## tetragonal Sc3AgIn2 in P4/mmm
r2SCAN results
lattice constant a: 3.396 angstrom
c: 11.22 angstrom
mass density: 6.060 g/cm³
average nearest-neighbor distance: 3.019 angstrom

## orthorhombic Sc12Ni5In in Immm
r2SCAN results
mean Bader effective charge QB of Sc: 1.14 e
mean Bader effective charge QB of Ni: -2.21 e
mean Bader effective charge QB of In: -2.64 e

## orthorhombic AgTaTeO6 in Pna21
HSE06 results
calculated smallest direct gap: 2.84 eV

## cubic Zr6RhNi in Pm-3
HSE06 results
remark: without LO-TO splitting
ω_max(Γ): 235 cm⁻¹

## monoclinic Sc3Mg12Si in P21/m, interstitial H
r2SCAN results
interstitial hydrogen binding energy: 1.14 eV
ΔV_rel(H_i): 1.7 Å^3
net cell magnetic moment change ΔM for one added H atom: 0.00 Bohr magnetons

## elpasolite Cs2KBiF6, n-type conduction
HSE06 + spin-orbit coupling results
remark: The electrons are so heavy that they may hop rather than move in bands, which the calculation assumes
thermoelectric power at 900 K and a carrier density of 1e+18 cm⁻³: -784 uV/K
thermoelectric power at 900 K and a carrier density of 1e+19 cm⁻³: -586 uV/K
thermoelectric power at 900 K and a carrier density of 1e+20 cm⁻³: -386 uV/K
thermoelectric power at 900 K and a carrier density of 1e+21 cm⁻³: -180 uV/K

## In2Al4P3As3 in P3m1, +1% biaxial strain in the (0001) plane
PET-OMAD-S (machine-learned potential) results
lowest Γ-point phonon frequency excluding acoustic modes (imaginary reported as negative): 33.71 cm⁻¹

## triclinic AgBi2F12(1 0 1) in P-1, terminated by F over F and F
r²SCAN+rVV10 results
surface formation energy: 0.21 J/m^2

## cubic Fr2TlPdF6 in Fm-3m
r2SCAN results
largest spin magnetic moment in an atom-centered sphere: 0.61 Bohr magnetons

## AlPt on amorphous HfO2
r²SCAN with HSE06 band edges results
remark: a learned potential made the glass; doubtful
Schottky barrier to the valence band: 3.75 eV

## monoclinic Hf2CuSi in P21/m
r2SCAN results
imaginary dielectric function ε2 (interband only) at 0.5 eV: 58
imaginary dielectric function ε2 (interband only) at 0.75 eV: 40
imaginary dielectric function ε2 (interband only) at 1 eV: 30
imaginary dielectric function ε2 (interband only) at 1.25 eV: 22
imaginary dielectric function ε2 (interband only) at 1.5 eV: 16
imaginary dielectric function ε2 (interband only) at 2 eV: 13

## tetragonal Y2Pd4Ga3Al in P-4m2
r2SCAN results
reflectance at 450 nm: 39 %
reflectance at 550 nm: 55 %
reflectance at 633 nm: 68 %
reflectance at 650 nm: 69 %

## CdSnSbP in Cc
r²SCAN+rVV10 shifted to the HSE06 gap results
calculated absorption edge offset above Eg: 0.21 eV
lowest photon energy with direct absorption coefficient α_dir ≥ 10 μm⁻¹: 1.70 eV
coefficient of direct absorption for 589 nm light: 34 per μm
ideal solar cell efficiency for a 0.5 μm thick absorber with direct absorption only: 16.5 %

## ZnLaCoAl2 in P4/mmm
LDA results
D(E) averaged from about 0.2 eV below to about 0.2 eV above EF: 0.312 states/eV per atom

## monoclinic MgMn2Rh2P4 in P21/c
r²SCAN+rVV10 results
maximum local magnetic moment: 2.32 Bohr magnetons
saturation magnetisation μ_0M_s: 0.00 T
abs((N_↑ − N_↓)/(N_↑ + N_↓)) at EF: 0.00 %
FM stabilisation energy against the most favourable competing order: -44 meV per magnetic atom

## tetragonal Na2RuO2Cl4 in I4/mmm
PBEsol results
incompressibility: 19 GPa